r2SCAN predicts that orthorhombic Ru2CaCP in Cmcm has a reflectance (450 nm) of 44 %, a reflectance (550 nm) of 44 %, a reflectance (633 nm) of 43 % and a reflectance (650 nm) of 43 %.
r2SCAN+rVV10 gives tetragonal BiIn2Mg in P4/mmm a reflectance (450 nm) of 77 %, a reflectance (550 nm) of 70 %, a reflectance (633 nm) of 72 % and a reflectance (650 nm) of 73 %.
r2SCAN gives TiSnSe2 in R-3m a reflectance (450 nm) of 38 %, a reflectance (550 nm) of 53 %, a reflectance (633 nm) of 52 % and a reflectance (650 nm) of 50 %.
r2SCAN+rVV10 predicts that tetragonal Bi2In2Ca in I4/mmm has a reflectance (450 nm) of 59 %, a reflectance (550 nm) of 53 %, a reflectance (633 nm) of 57 % and a reflectance (650 nm) of 58 %.
r2SCAN predicts that hexagonal ZnNb4C3 in P6_3/mmc has a reflectance (450 nm) of 58 %, a reflectance (550 nm) of 59 %, a reflectance (633 nm) of 55 % and a reflectance (650 nm) of 54 %.
r2SCAN gives orthorhombic Ga2InAg5 in Immm a reflectance (450 nm) of 77 %, a reflectance (550 nm) of 78 %, a reflectance (633 nm) of 80 % and a reflectance (650 nm) of 80 %.
r2SCAN predicts that Hf2Ni9As in P4/mmm has a reflectance (450 nm) of 53 %, a reflectance (550 nm) of 58 %, a reflectance (633 nm) of 61 % and a reflectance (650 nm) of 62 %.
r2SCAN gives tetragonal Cu2La2Sr in P4/mbm a reflectance (450 nm) of 51 %, a reflectance (550 nm) of 57 %, a reflectance (633 nm) of 57 % and a reflectance (650 nm) of 58 %.
r2SCAN predicts that Sr3Mg7Au4 in C2/m has a reflectance (450 nm) of 69 %, a reflectance (550 nm) of 74 %, a reflectance (633 nm) of 75 % and a reflectance (650 nm) of 75 %.
r2SCAN predicts that cubic FeCrVGe in F-43m has a reflectance (450 nm) of 59 %, a reflectance (550 nm) of 60 %, a reflectance (633 nm) of 56 % and a reflectance (650 nm) of 55 %.
r2SCAN predicts that tetragonal AgMg2BaGe in I4mm has a reflectance (450 nm) of 54 %, a reflectance (550 nm) of 59 %, a reflectance (633 nm) of 52 % and a reflectance (650 nm) of 51 %.
r2SCAN gives tetragonal Zn4CuHf in P4/mmm a reflectance (450 nm) of 54 %, a reflectance (550 nm) of 52 %, a reflectance (633 nm) of 58 % and a reflectance (650 nm) of 60 %.